At the GGA-PBEsol level, Heusler Co2MnGa shows a near-Fermi-level density of states (DOS, window half-width ≈ 0.2 eV) of 0.555 states/eV per atom, an average Fermi velocity of 1.888 10⁵ m/s, a spin polarisation near the Fermi level of 75.32 %, a largest single-site spin moment (m_max) of 2.659 μ_B, an E_MAE (easy axis > 0) of 0.000 meV per atom and a K_MCA (> 0 for an easy axis) of 0.000 MJ/m³. In experiments on it, the ordered moment is 3 μB (L21, for Mn).